First-principles data

| Compound | Symmetry | Functional | Remark | Result |
|---|---|---|---|---|
| As1 C1 Cr3 | Cmcm | SevenNet-0 (machine-learned potential) | not the ground state; doubtful: it relaxed to a cell whose proportions differ from the given one's by over 8% | unit cell volume (20 atoms) 227.1 Å³; volume per atom 11.36 Å³ |
| ordered Ge0.8Sn0.2 | R3m | DFT (r2SCAN) | - | unit cell volume (hexagonal axes, 30 atoms) 757.8 Å³ |
| As3 Cd2 P1 | C2 | DFT (r2SCAN) | - | unit cell volume 295.8 Å³; number of formula units Z 2 |
| potassium hexabromoselenate | Fm-3m | PBE+D3 | - | unit cell volume (36 atoms) 1164 Å³ |
| Ca1 Cu1 Ir1 La1 | P3m1 | hybrid DFT (HSE06) | - | unit cell volume (Z = 1) 99.09 Å³; volume per atom 24.77 Å³ |
| Ag2 F3 Nb3 O7 | P2_1 | r²SCAN+rVV10 | - | unit cell volume (Z = 2) 370.5 Å³ |
| strontium uranate | R-3m | r²SCAN+rVV10 | - | unit cell volume (hexagonal axes) 244.4 Å³; number of atoms in the cell 18 |
| monoclinic tantalum trisulfide | - | vdW-DF3-opt2 | - | unit cell volume 448.1 Å³; number of atoms in the cell 24 |
| Rh2ZnAl | P4/mmm | DFT (LDA) | - | unit cell volume 51.28 Å³; number of formula units Z 1 |
| Mg1 Te3 Zn2 | Cmc2_1 | SevenNet-l3i5 (machine-learned potential) | - | unit cell volume (24 atoms) 751.6 Å³ |
| lutetium tantalate | Imm2 | DFT-PBEsol | - | unit cell volume (48 atoms) 615.5 Å³; volume per atom 12.82 Å³ |
| Al1 Cu1 | Pmma | DFT-PBEsol | - | unit cell volume (Z = 2) 51.83 Å³; volume per atom 12.96 Å³ |
| Be2 Cu1 Eu3 Ge3 | P-6m2 | DFT (r2SCAN) | - | unit cell volume 186.8 Å³; number of atoms in the cell 9 |
| LiCuAl2 | F-43m | DFT-PBEsol | - | unit cell volume (16 atoms) 224.6 Å³; volume per atom 14.04 Å³ |
| Ge2 Hf1 Ti1 | Amm2 | DFT-PBEsol | - | unit cell volume 135.7 Å³; number of formula units Z 2 |
| Al3 Mn4 Zn1 | I4/mmm | DFT (r2SCAN) | - | unit cell volume 216.8 Å³; number of formula units Z 2 |